Computed values

Crystal, Symmetry, Theory, "Volume of the unit cell (hexagonal axes, 30 atoms) [Å³]"
Sc2PdB3C3Bi, R3, DFT-r2SCAN, 419.7